ordered Ga0.75Al0.25N (space group #6), Mg_{Al} / DD-RSH-CAM (remark: further charges may be stable) / (0/1-) charge transition level above the VBM: 0.75 eV / (0/1-) charge transition level below the CBM: 3.50 eV
β-trisilicon tetranitride, Mn_{i} / DD-RSH-CAM (remark: further charges may be stable) / (2+/1+) charge transition level above the VBM: 4.50 eV / (2+/1+) charge transition level below the CBM: 2.41 eV